When Ca2Pd3O8 (R-3m, no. 166) (at 600 K) is calculated with r²SCAN, the κph is 12 W m⁻¹ K⁻¹, the isotopically pure lattice thermal conductivity is 12 W m⁻¹ K⁻¹, the lattice thermal conductivity of a polycrystal with 100 nm grains is 8.0 W m⁻¹ K⁻¹, the lattice thermal diffusivity αL is 4.1 mm²/s, the CV is 2.97 MJ/(m³ K) and the heat-capacity-weighted anharmonic linewidth (% of frequency) is 1.3.
We ran r2SCAN+rVV10 on GaSnON (Pca21, no. 29) (at 300 K) and found that its κph is 24 W m⁻¹ K⁻¹, its isotopically pure lattice thermal conductivity is 25 W m⁻¹ K⁻¹, its lattice thermal conductivity of a polycrystal with 100 nm grains is 7.7 W m⁻¹ K⁻¹, its lattice thermal diffusivity αL is 12 mm²/s, its CV is 2.06 MJ/(m³ K) and its heat-capacity-weighted anharmonic linewidth (% of frequency) is 0.57.
When Sr2P2TeO9 (P-1, no. 2) (at 600 K) is calculated with r²SCAN, the κph is 0.99 W m⁻¹ K⁻¹, the isotopically pure lattice thermal conductivity is 0.99 W m⁻¹ K⁻¹, the lattice thermal conductivity of a polycrystal with 100 nm grains is 0.95 W m⁻¹ K⁻¹, the lattice thermal diffusivity αL is 0.38 mm²/s, the CV is 2.64 MJ/(m³ K) and the heat-capacity-weighted anharmonic linewidth (% of frequency) is 7.9.
When Mg2NF (I41/amd) (at 300 K) is calculated with r²SCAN, the lattice contribution to the thermal conductivity parallel to a is 16 W m⁻¹ K⁻¹, the lattice thermal conductivity along the b axis is 16 W m⁻¹ K⁻¹ and the LTC along the c-axis is 11 W m⁻¹ K⁻¹.
When perovskite PrGaO3 (at 300 K) is calculated with r²SCAN, the lattice contribution to the thermal conductivity parallel to a is 5.1 W m⁻¹ K⁻¹, the lattice thermal conductivity along the b axis is 5.8 W m⁻¹ K⁻¹ and the LTC along the c-axis is 6.6 W m⁻¹ K⁻¹.
We ran r²SCAN on BaNbSbO6 (P-31c, no. 163) (at 300 K) and found that its κph is 3.8 W m⁻¹ K⁻¹, its isotopically pure lattice thermal conductivity is 3.8 W m⁻¹ K⁻¹, its lattice thermal conductivity of a polycrystal with 100 nm grains is 3.1 W m⁻¹ K⁻¹, its lattice thermal diffusivity αL is 1.9 mm²/s, its CV is 2.00 MJ/(m³ K) and its heat-capacity-weighted anharmonic linewidth (% of frequency) is 2.1.
We ran r²SCAN on LaNbO4 (I41/a) (at 300 K) and found that its κph is 3.1 W m⁻¹ K⁻¹, its isotopically pure lattice thermal conductivity is 3.1 W m⁻¹ K⁻¹, its lattice thermal conductivity of a polycrystal with 100 nm grains is 2.6 W m⁻¹ K⁻¹, its lattice thermal diffusivity αL is 1.3 mm²/s, its CV is 2.29 MJ/(m³ K) and its heat-capacity-weighted anharmonic linewidth (% of frequency) is 3.3.
We ran r2SCAN+rVV10 on CuP4Se4I (Cmce, no. 64) (at 300 K) and found that its κph is 0.88 W m⁻¹ K⁻¹, its isotopically pure lattice thermal conductivity is 0.89 W m⁻¹ K⁻¹, its lattice thermal conductivity of a polycrystal with 100 nm grains is 0.71 W m⁻¹ K⁻¹, its lattice thermal diffusivity αL is 0.64 mm²/s, its CV is 1.37 MJ/(m³ K) and its heat-capacity-weighted anharmonic linewidth (% of frequency) is 1.6.
We ran r²SCAN on CdBeO2 (Pna21, no. 33) (at 300 K) and found that its lattice contribution to the thermal conductivity parallel to a is 6.3 W m⁻¹ K⁻¹, its lattice thermal conductivity along the b axis is 8.9 W m⁻¹ K⁻¹ and its LTC along the c-axis is 8.4 W m⁻¹ K⁻¹.
When BaZr(BO3)2 (R-3c, no. 167) (at 300 K) is calculated with r²SCAN, the lattice contribution to the thermal conductivity parallel to a is 2.1 W m⁻¹ K⁻¹, the lattice thermal conductivity along the b axis is 2.1 W m⁻¹ K⁻¹ and the LTC along the c-axis is 1.6 W m⁻¹ K⁻¹.
We ran r²SCAN on LiDyP4O12 (C2/c, no. 15) (at 300 K) and found that its κph is 2.9 W m⁻¹ K⁻¹, its isotopically pure lattice thermal conductivity is 2.9 W m⁻¹ K⁻¹, its lattice thermal conductivity of a polycrystal with 100 nm grains is 2.2 W m⁻¹ K⁻¹, its lattice thermal diffusivity αL is 1.4 mm²/s, its CV is 2.12 MJ/(m³ K) and its heat-capacity-weighted anharmonic linewidth (% of frequency) is 1.7.
We ran r²SCAN on Cu2HgSnSe2S2 (Fmm2, no. 42) (at 300 K) and found that its κph is 1.6 W m⁻¹ K⁻¹, its isotopically pure lattice thermal conductivity is 1.6 W m⁻¹ K⁻¹, its lattice thermal conductivity of a polycrystal with 100 nm grains is 0.98 W m⁻¹ K⁻¹, its lattice thermal diffusivity αL is 0.91 mm²/s, its CV is 1.70 MJ/(m³ K) and its heat-capacity-weighted anharmonic linewidth (% of frequency) is 4.5.
We ran r²SCAN on defect chalcopyrite CoGa2S4 (at 600 K) and found that its κph is 7.6 W m⁻¹ K⁻¹, its isotopically pure lattice thermal conductivity is 7.7 W m⁻¹ K⁻¹, its lattice thermal conductivity of a polycrystal with 100 nm grains is 4.3 W m⁻¹ K⁻¹, its lattice thermal diffusivity αL is 3.9 mm²/s, its CV is 1.94 MJ/(m³ K) and its heat-capacity-weighted anharmonic linewidth (% of frequency) is 1.5.
We ran r²SCAN on BaTb2ZnO5 (Pnma, no. 62) (at 600 K) and found that its lattice contribution to the thermal conductivity parallel to a is 1.9 W m⁻¹ K⁻¹, its lattice thermal conductivity along the b axis is 2.4 W m⁻¹ K⁻¹ and its LTC along the c-axis is 1.9 W m⁻¹ K⁻¹.
We ran r2SCAN+rVV10 on PdBr2 (C2/c, no. 15) (at 600 K) and found that its κph is 0.81 W m⁻¹ K⁻¹, its isotopically pure lattice thermal conductivity is 0.82 W m⁻¹ K⁻¹, its lattice thermal conductivity of a polycrystal with 100 nm grains is 0.77 W m⁻¹ K⁻¹, its lattice thermal diffusivity αL is 0.53 mm²/s, its CV is 1.53 MJ/(m³ K) and its heat-capacity-weighted anharmonic linewidth (% of frequency) is 4.8.
When double perovskite Sr2EuRuO6 (at 300 K) is calculated with r²SCAN, the lattice contribution to the thermal conductivity parallel to a is 2.8 W m⁻¹ K⁻¹, the lattice thermal conductivity along the b axis is 2.9 W m⁻¹ K⁻¹ and the LTC along the c-axis is 3.2 W m⁻¹ K⁻¹.
When Cu2HgGeSe2S2 (Fmm2, no. 42) (at 300 K) is calculated with r²SCAN, the κph is 1.4 W m⁻¹ K⁻¹, the isotopically pure lattice thermal conductivity is 1.4 W m⁻¹ K⁻¹, the lattice thermal conductivity of a polycrystal with 100 nm grains is 0.94 W m⁻¹ K⁻¹, the lattice thermal diffusivity αL is 0.78 mm²/s, the CV is 1.80 MJ/(m³ K) and the heat-capacity-weighted anharmonic linewidth (% of frequency) is 4.1.
When Sr4Mn3O8Cl2 (I4/mmm, no. 139) (at 600 K) is calculated with r2SCAN+U+rVV10, the lattice contribution to the thermal conductivity parallel to a is 3.7 W m⁻¹ K⁻¹, the lattice thermal conductivity along the b axis is 3.7 W m⁻¹ K⁻¹ and the LTC along the c-axis is 1.1 W m⁻¹ K⁻¹.
We ran r²SCAN on Ti4GeSi3 (P21/m, no. 11) (at 600 K) (remark: metallic, and in good metals electrons carry most of the heat; by r2SCAN, their part is 29 W/(m K) at 300 K; the lattice part leaves out scattering by electrons, so may be too high) and found that its lattice contribution to the thermal conductivity parallel to a is 9.1 W m⁻¹ K⁻¹, its lattice thermal conductivity along the b axis is 9.4 W m⁻¹ K⁻¹ and its LTC along the c-axis is 7.0 W m⁻¹ K⁻¹.
When InAlSb2 (P-4m2, no. 115) (at 300 K) is calculated with r2SCAN+rVV10, the lattice contribution to the thermal conductivity parallel to a is 17 W m⁻¹ K⁻¹, the lattice thermal conductivity along the b axis is 17 W m⁻¹ K⁻¹ and the LTC along the c-axis is 14 W m⁻¹ K⁻¹.
When MgMnVS4 (Imm2) (at 600 K) is calculated with r²SCAN (remark: metallic, and in good metals electrons carry most of the heat; the lattice part leaves out scattering by electrons, so may be too high), the lattice contribution to the thermal conductivity parallel to a is 2.6 W m⁻¹ K⁻¹, the lattice thermal conductivity along the b axis is 2.4 W m⁻¹ K⁻¹ and the LTC along the c-axis is 2.6 W m⁻¹ K⁻¹.
When CuGaSiSe4 (I-4, no. 82) (at 300 K) is calculated with r²SCAN, the κph is 7.2 W m⁻¹ K⁻¹, the isotopically pure lattice thermal conductivity is 7.3 W m⁻¹ K⁻¹, the lattice thermal conductivity of a polycrystal with 100 nm grains is 3.3 W m⁻¹ K⁻¹, the lattice thermal diffusivity αL is 4.4 mm²/s, the CV is 1.64 MJ/(m³ K) and the heat-capacity-weighted anharmonic linewidth (% of frequency) is 1.4.
We ran r²SCAN on BeGeAsP (Cc, no. 9) (at 300 K) and found that its κph is 48 W m⁻¹ K⁻¹, its isotopically pure lattice thermal conductivity is 52 W m⁻¹ K⁻¹, its lattice thermal conductivity of a polycrystal with 100 nm grains is 14 W m⁻¹ K⁻¹, its lattice thermal diffusivity αL is 26 mm²/s, its CV is 1.83 MJ/(m³ K) and its heat-capacity-weighted anharmonic linewidth (% of frequency) is 0.30.
When LaZnSbO (P4/nmm, no. 129) (at 600 K) is calculated with r²SCAN, the lattice contribution to the thermal conductivity parallel to a is 2.3 W m⁻¹ K⁻¹, the lattice thermal conductivity along the b axis is 2.3 W m⁻¹ K⁻¹ and the LTC along the c-axis is 0.69 W m⁻¹ K⁻¹.
We ran r²SCAN on Rb2Pd3S4 (Fmmm) (at 600 K) and found that its lattice contribution to the thermal conductivity parallel to a is 1.5 W m⁻¹ K⁻¹, its lattice thermal conductivity along the b axis is 1.4 W m⁻¹ K⁻¹ and its LTC along the c-axis is 0.24 W m⁻¹ K⁻¹.
We ran r2SCAN+rVV10 on Al2Se2S (I41md, no. 109) (at 300 K) and found that its κph is 4.3 W m⁻¹ K⁻¹, its isotopically pure lattice thermal conductivity is 4.3 W m⁻¹ K⁻¹, its lattice thermal conductivity of a polycrystal with 100 nm grains is 2.3 W m⁻¹ K⁻¹, its lattice thermal diffusivity αL is 3.1 mm²/s, its CV is 1.36 MJ/(m³ K) and its heat-capacity-weighted anharmonic linewidth (% of frequency) is 1.6.
When CaTiSiO5 (C2/c, no. 15) (at 300 K) is calculated with r²SCAN, the κph is 3.6 W m⁻¹ K⁻¹, the isotopically pure lattice thermal conductivity is 3.6 W m⁻¹ K⁻¹, the lattice thermal conductivity of a polycrystal with 100 nm grains is 3.2 W m⁻¹ K⁻¹, the lattice thermal diffusivity αL is 1.4 mm²/s, the CV is 2.52 MJ/(m³ K) and the heat-capacity-weighted anharmonic linewidth (% of frequency) is 3.8. As measured, CaTiSiO5 (titanite, P21/c) has a thermal conductivity of 2.3 W/(m K) (298 K, average of literature measurements, mostly 20-35 C).
When LiHo3Ge2O8F2 (C2/c, no. 15) (at 600 K) is calculated with r²SCAN, the lattice contribution to the thermal conductivity parallel to a is 1.6 W m⁻¹ K⁻¹, the lattice thermal conductivity along the b axis is 1.6 W m⁻¹ K⁻¹ and the LTC along the c-axis is 1.7 W m⁻¹ K⁻¹.
When VSiO3 (C2/c, no. 15) (at 600 K) is calculated with r2SCAN+U, the lattice contribution to the thermal conductivity parallel to a is 8.4 W m⁻¹ K⁻¹, the lattice thermal conductivity along the b axis is 7.8 W m⁻¹ K⁻¹ and the LTC along the c-axis is 11 W m⁻¹ K⁻¹.
When ZnInGeAs3 (Cm) (at 300 K) is calculated with r2SCAN+rVV10, the κph is 14 W m⁻¹ K⁻¹, the isotopically pure lattice thermal conductivity is 14 W m⁻¹ K⁻¹, the lattice thermal conductivity of a polycrystal with 100 nm grains is 5.8 W m⁻¹ K⁻¹, the lattice thermal diffusivity αL is 8.6 mm²/s, the CV is 1.61 MJ/(m³ K) and the heat-capacity-weighted anharmonic linewidth (% of frequency) is 0.99.
We ran r²SCAN on LiB13C2 (Imma, no. 74) (at 600 K) and found that its κph is 10 W m⁻¹ K⁻¹, its isotopically pure lattice thermal conductivity is 11 W m⁻¹ K⁻¹, its lattice thermal conductivity of a polycrystal with 100 nm grains is 8.3 W m⁻¹ K⁻¹, its lattice thermal diffusivity αL is 2.4 mm²/s, its CV is 4.21 MJ/(m³ K) and its heat-capacity-weighted anharmonic linewidth (% of frequency) is 2.0.
When NaGaTe2 (I4/mcm, no. 140) (at 300 K) is calculated with r2SCAN+rVV10, the κph is 1.1 W m⁻¹ K⁻¹, the isotopically pure lattice thermal conductivity is 1.1 W m⁻¹ K⁻¹, the lattice thermal conductivity of a polycrystal with 100 nm grains is 0.93 W m⁻¹ K⁻¹, the lattice thermal diffusivity αL is 0.76 mm²/s, the CV is 1.42 MJ/(m³ K) and the heat-capacity-weighted anharmonic linewidth (% of frequency) is 5.6.